formula, space group, system, theory, phonon-limited resistivity at 300 K [μΩ cm]
Zr2NbC2, C2/c, on the lattice of Ta2NbC2, DFT-PBEsol, 31.4